First-principles data

DFT-r2SCAN predicts that In2Se6Sr5 (R-3m) (carriers: holes, per-atom: 0.05) has a superconducting temperature with 0.05 holes per atom in r2SCAN of 1.2 K, a superconducting temperature by anisotropic theory with 0.05 holes per atom in r2SCAN of 1.2 K, an electron-phonon coupling λ with 0.05 holes per atom in r2SCAN of 0.51 and a logarithmic mean energy of the phonons that couple with 0.05 holes per atom in r2SCAN of 8.2 meV.